Computed values

At the DFT (r2SCAN) level, Mn3Ir4 in Immm shows a unit cell volume of 191.7 Å³ and a number of formula units Z of 2.

At the DFT (r2SCAN) level, Ga2Zn2Hf in #63 shows a unit cell volume of 320.7 Å³ and a number of atoms in the cell of 20.

According to DFT-PBEsol, ordered Mg0.2Zn0.8O in #139 has a unit cell volume of 192.7 Å³ and a number of atoms in the cell of 20.

According to rev-vdW-DF2, TeO2Cl2 in #43 has a unit cell volume of 972.6 Å³, a number of formula units Z of 8 and a volume per atom of 24.31 Å³.

At the DFT (r2SCAN) level, MoYBa2O6 in #225 shows a unit cell volume of 592.4 Å³ and a number of formula units Z of 4.

At the Stillinger-Weber (force field) level, Hg6S2Te3Se in P1 shows a unit cell volume (Z = 1) of 355.4 Å³.

According to r2SCAN+rVV10, InCu3 in #221 has a unit cell volume (Z = 1) of 54.77 Å³.

According to DFT (LDA), SnF4 in #139 has a unit cell volume (10 atoms) of 122.0 Å³.

According to DFT (r2SCAN), MgNi in Fd-3m has a unit cell volume (Z = 48) of 1417 Å³.

According to PET-OMat-S (machine-learned potential), ordered BaMg2Zn0.5Cd0.5Cu in #99 has a unit cell volume (20 atoms) of 521.4 Å³.

According to rev-vdW-DF2, MoReS2Te2 in P-6m2 has a unit cell volume (6 atoms) of 129.6 Å³.

At the DFT-PBEsol level, MnP-type PtGe shows a unit cell volume of 129.4 Å³ and a number of formula units Z of 4.

At the DFT-PBE level, ZnPtHf4 in #12 shows a unit cell volume of 236.5 Å³ and a number of atoms in the cell of 12.

At the HSE12s level, Zr3GaSe in Cmcm shows a unit cell volume (Z = 4) of 419.6 Å³.

According to DFT-PBEsol, Cu2AgO4 in #74 has a unit cell volume of 350.9 Å³ and a number of atoms in the cell of 28.

At the hybrid DFT (HSE06) level, β-Zn2BaP2 shows a unit cell volume (10 atoms) of 214.7 Å³.

According to DFT (r2SCAN), ZrHfCSb in #164 has a unit cell volume (Z = 2) of 141.5 Å³.

According to r2SCAN+rVV10, SbTe in #6 has a unit cell volume of 318.7 Å³, a number of formula units Z of 5 and a volume per atom of 31.87 Å³.

At the DFT-PBEsol level, AgCuGeS2Te in #8 shows a unit cell volume (12 atoms) of 266.6 Å³.

According to r2SCAN+rVV10, LaBr3 in Cmcm has a unit cell volume of 490.6 Å³, a number of formula units Z of 4 and a volume per atom of 30.66 Å³.

According to DFT (r2SCAN), AlYSc4N6 in #12 has a unit cell volume (24 atoms) of 275.9 Å³.

At the DFT-PBEsol level, AlZnAu2La in #119 shows a unit cell volume of 204.9 Å³ and a number of formula units Z of 2.

According to r2SCAN+U, V3Ca2O8 in #12 has a unit cell volume of 313.0 Å³, a number of atoms in the cell of 26 and a volume per atom of 12.04 Å³.

According to hybrid DFT (HSE06), ZrO2 in #12 has a unit cell volume (Z = 6) of 266.4 Å³.

At the rVV10 level, C3H12AlN in #160 (remark: doubtful: two programs disagree under rVV10) shows a unit cell volume (hexagonal axes, Z = 3) of 469.2 Å³.

According to r2SCAN+U, MnIn2O4 in Fd-3m has a unit cell volume of 740.9 Å³, a number of atoms in the cell of 56 and a volume per atom of 13.23 Å³.

At the revTPSS level, Pt2Ta in #63 shows a unit cell volume (Z = 4) of 189.8 Å³.

According to DFT-PBEsol, TiAu2Ga in P63/mmc has a unit cell volume (Z = 2) of 136.6 Å³ and a volume per atom of 17.07 Å³.

At the DFT-PBEsol level, HfSiC2 in #160 shows a unit cell volume (hexagonal axes, Z = 3) of 155.6 Å³.

At the DFT (r2SCAN) level, V2LiN3 in #63 shows a unit cell volume of 243.1 Å³ and a number of formula units Z of 4.

According to SCAN, orthorhombic CrB has a unit cell volume (Z = 4) of 65.84 Å³.

At the TM level, Pt7Sc in #225 shows a unit cell volume of 490.4 Å³ and a number of atoms in the cell of 32.